Simulation summary

## monoclinic BiCr₃S₆ [C2/m, monoclinic]
r2SCAN+rVV10 results
mass density: 4.51 g/cm^3
ΔE vs. competing phases: 35 meV per atom
energy of cohesion: 4.10 eV/atom

## antiperovskite Ca₃NSb
r2SCAN+rVV10 results
calculated min. direct gap: 0.695 eV

## trigonal CoK₂Pt₃Te₆ [P3̄m1, trigonal]
r2SCAN+rVV10 results
photon-energy span of the hyperbolic band: 0.00 eV
C* (CIE L*C*h): 4
CIE L*: 68
a* (+ red, − green): -3
CIE 1976 colour parameter b*: 3
lowest principal plasma energy: 1.29 eV

## YB6 [Pm-3m]
AM05 results
calculated bandgap energy: 0.0 eV

## AlB2-type TaB2 [P6/mmm]
DFT-r2SCAN results
average DOS within approximately ±0.2 eV of the Fermi level: 0.333 states/eV per atom
⟨v_F⟩: 8.967 10⁵ m/s
directionally averaged bare plasma frequency: 9.350 eV
bare in-plane plasma frequency ω_p,ab: 9.206 eV
free-carrier plasma energy in the c direction: 9.629 eV
orientation-averaged ρλ product: 5.725 10⁻¹⁶ Ω m²

## tetragonal Bi₂ILuO₄ [P4/mmm, tetragonal]
DFT-PBEsol results
min. optical phonon freq. at Γ (imag. as negative): 58.59 cm-1
mean phonon thermal conductivity κ_ph at a temperature of 300 K: 4.932 W/(m·K)
lattice thermal conductivity perpendicular to the c axis at room temperature: 6.825 W/(m·K)
κ_L along the c axis at room temperature: 1.145 W/(m·K)
κ_l,avg (300 K, no isotope scattering): 4.933 W/(m·K)

## orthorhombic Li₂O₂Pd [Immm, orthorhombic], temperature: 300
Boltzmann equation in PET-MAD, on a structure that the potential relaxed and DFT didn't results
direction-averaged lattice thermal conductivity at room temperature from the phonon BTE with a machine-learning interatomic potential: 19.19 W/(m·K)
maximum directional lattice thermal conductivity κ_lat at room temperature (BTE with MLIP force constants): 33.68 W/(m·K)
smallest eigenvalue of κ_lat (ML potential, phonon BTE, T = 300 K): 10.61 W/(m·K)
lattice thermal conductivity anisotropy ratio κ_max/κ_min at room temperature (BTE, machine-learned potential): 3.17
average lattice thermal conductivity without isotope scattering at room temperature from the Boltzmann transport equation with a machine-learned interatomic potential: 19.96 W/(m·K)
mean relative phonon linewidth at room temperature (BTE, machine-learning potential): 1.8 %

## trigonal silicon carbide (SiC) [P3m1, trigonal]
DFT-PBE results
calculated min. direct gap: 2.292 eV
measured: SiC (3C, F-43m): smallest direct gap = 6.0 eV (298 K)

## CdCl2-type cadmium bromide
PBE+D3(BJ) results
min. optical phonon freq. at Γ (imag. as negative): 75.82 cm-1
mean phonon thermal conductivity κ_ph at a temperature of 300 K: 1.598 W/(m·K)
lattice thermal conductivity perpendicular to the c axis at room temperature: 2.075 W/(m·K)
κ_l,avg (300 K, no isotope scattering): 1.603 W/(m·K)

## tetragonal Cs₅F₁₁Ni₂Rb₂ [I4mm, tetragonal]
DFT-r2SCAN results
mass density: 4.79 g/cm^3
ΔE vs. competing phases: 12 meV per atom
energy of cohesion: 3.93 eV/atom

## Cs3BiBr6 [P42/m]
DD-r2SCANH with spin-orbit coupling results
DD-r2SCANH minimum direct gap minus fundamental gap: 0.09 eV

## Ba2Pt [P-3m1]
r2SCAN+rVV10 results
ΔH_f: -0.7 eV/atom